Computed values

Crystal	Space group	Case	Method	Remark	Result
Tl3Pb2SbS6	C2/m	-	r²SCAN+rVV10	-	formation energy relative to the convex hull 32 meV per atom; crystal binding energy relative to isolated atoms 3.33 eV/atom; calculated density 7.07 g/cm^3; ΔE_f with SOC -0.372 eV/atom
Ba₆Ag₅Bi	Immm	-	r²SCAN	-	Re(ε) at 633 nm 0.39; imaginary part of the relative permittivity at 633 nm 10
Sc₂MnNi₃	P6₃/mmc	-	r²SCAN	-	shear elastic modulus 64.3 GPa; Young's modulus 166 GPa; transverse contraction ratio 0.29; calculated density 6.26 g/cm^3; bulk modulus −V(∂P/∂V) 129 GPa; A_U 0.44
ordered Na₀.₅Li₀.₅MnCl₃	R3	-	r²SCANh	-	magnetization M 1.0 μB/atom
Pb₃Cu₃(PO₄)₄	C2/c	-	r²SCAN+U	-	formation energy relative to the convex hull 0.0 meV per atom; calculated density 5.61 g/cm^3; ΔE_f with SOC -1.933 eV/atom
C₁₂H₂₁N₂NaS	P-1	hole carriers	r²SCAN + spin-orbit coupling	The holes are so heavy that they may hop rather than move in bands, which the calculation assumes	max. power factor/τ (T = 300 K) 2.4 ×10¹⁰ W/(m K² s); max. power factor/τ (T = 600 K) 1.8 ×10¹⁰ W/(m K² s); max. power factor/τ (T = 900 K) 1.9 ×10¹⁰ W/(m K² s)
WMoIrRh	Pmmm	-	GGA-PBEsol	-	electronic DOS in a window of about ±0.2 eV centered on the Fermi energy 0.493 states/eV per atom; average electron speed at the Fermi level 7.055 10⁵ m/s; VRH shear modulus G 185.8 GPa; polycrystalline Young's modulus (Hill) 469.7 GPa; Drude plasma energy ħω_p averaged over directions 7.174 eV; product of resistivity and electron mean free path, averaged over directions 7.753 10⁻¹⁶ Ω m²
C₂H₆Se₆	P2₁/c	-1% uniaxial strain along [010]	r²SCAN+D3(BJ)	-	V/N 19 Å^3/atom
(110)-oriented Cs₂TlMoF₆ surface	Fm-3m	-	r²SCAN+U	-	surface energy γ 0.3 J/m2
In in place of Ga at the interface of Au(001) on GaAs(001)	-	1.56×10¹⁴ per cm²	HSE	an idealized interface; the same calculation in r2SCAN failed its lab check on Si and Ge	electron injection barrier at the contact 0.86 eV; SBH for holes 0.49 eV
RhSbSe	P2₁3	electron transport	HSE06 + spin-orbit coupling	-	Seebeck coefficient at 300 K and a carrier concentration of 1e+18 cm⁻³ -640 uV/K; Seebeck coefficient at 300 K and a carrier concentration of 1e+19 cm⁻³ -442 uV/K; Seebeck coefficient at 300 K and a carrier concentration of 1e+20 cm⁻³ -249 uV/K; Seebeck coefficient at 300 K and a carrier concentration of 1e+21 cm⁻³ -96 uV/K
Cd2ZnS2Te	Cm	(010) surface, 8.3 Å film	r²SCAN+SOC	doubtful: it includes the strain energy of another functional's geometry	surface energy γ 0.3 J/m2
La₂B₃Br	P-6m2	-	r²SCAN	-	ħω_p 1.71 eV; Fermi-surface rms average of v_F 2.07 ×10⁵ m/s; ρ·λ 40.9 ×10⁻¹⁶ Ω m²; minimum unscreened plasma frequency 1.46 eV; largest principal plasma frequency 1.82 eV; figure of merit ρλ along the optimal transport axis 40.2 ×10⁻¹⁶ Ω m²
YAlS₃	Pnma	at 300 K	r²SCAN	-	force from third-order IFCs as % of that from second-order IFCs at classical thermal displacements 16; percent of heat-carrying phonon scattering due to four-phonon processes 9; percentage contribution of tunneling to thermal conductivity 21
MnSc16Ge15O56	R-3m	-	r²SCAN	the magnetic order is undecided	highest magnetic moment on any atom 2.53 μ_B; magnetization 0.04 T
NaBN2H6	P21/c	-	r²SCAN + spin-orbit coupling	-	SOC-corrected r2SCAN band gap 4.88 eV
Sc₂ZnGa₈	P4/mmm	-	r²SCAN	-	lightness in the CIE L*a*b* color space 87; a* value 0.00; CIELAB b* 0.00; CIE 1976 a,b chroma 0.00
CuNCO	P2₁/m	+0.75% biaxial strain in the (001) plane	GW (G₀W₀@HSE06)	-	calculated smallest direct gap 5.312 eV
CaAl₄Si₂O₁₀(OH)₂	Cc	-	r²SCAN	-	electron effective mass m* 0.45 mₑ
ZnCoF5	P-1	-	r²SCAN+U	-	energy separation to the next valence band of the same spin 0.23 eV
(311)-oriented GaMo₄Te₄Se₄ surface	F-43m	top layer Mo, then 2 Se and Mo, from the bulk band edges	r²SCAN	-	surface ionization potential (IP) 4.3 eV
W3Co2Al3	P-62m	+2.4% biaxial strain in the (11-20) plane	r²SCAN	-	electronic DOS in a window of about ±0.2 eV centered on the Fermi energy 0.639 states/eV per atom; E_strain 15.71 meV per atom; avg. in-plane stress (+ = tension) 7.476 GPa
CaAgAu	Imm2	-	r²SCAN	-	N_3d(E_F) of Ca in states/(eV·Ca atom) 0.29; N_4d(E_F) of Ag in states/(eV·Ag atom) 0.028; N_5d(E_F) of Au in states/(eV·Au atom) 0.041
SrAg₆Si₂	P4/mmm	-	LDA	-	electronic DOS in a window of about ±0.2 eV centered on the Fermi energy 0.290 states/eV per atom